DFT results

1. Sc5Mg3 (Cmmm): r2SCAN minimum scandium–magnesium bond distance d_min 3.12 Å, minimum Sc–Sc interatomic distance 3.15 Å
2. Pt2Au3 (I4/mmm): r2SCAN elastic stiffness constant C33 222.6 GPa, elastic stiffness constant C44 42.45 GPa, νH 0.418, longitudinal sound speed in the polycrystalline material 3.496 km s⁻¹, vt (polycrystal) 1.315 km s⁻¹, elastic Debye temperature θD 174.3 K
3. Pb6S2Se3Te (P2/m): r2SCAN volume 29.3 Å³/atom
4. BaRuZnGa2 (P4/mmm): r2SCAN Ru NQCC (absolute value) 15.2 MHz, highest ν_NQR(Ru) 4.56 MHz, zz component of the Zn electric-field-gradient tensor in its principal axis system -13.8 ×10²¹ V/m², EFG asymmetry (Zn) 0.00, Zn NQCC (absolute value) 40.8 MHz, highest ν_NQR(Zn) 12.2 MHz
5. MoSb4O12 (I4/mmm): r2SCAN+U mean Mo spin magnetic moment including the spin polarization it induces 2 μB
6. Bi3MgZn2O8 (P-1): r2SCAN stiffness coefficient c45 -0.2 GPa, stiffness coefficient c46 -9.9 GPa, stiffness coefficient c56 3.4 GPa
7. Ba2TaN3 (C2/c): r2SCAN mean linear expansion coefficient α at 1000 K 11.5 ppm/°C
8. La2Mg3Sn2 (C2/m): r2SCAN bulk resistivity times mean free path along the axis where the product is largest 33.9 ×10⁻¹⁶ Ω m²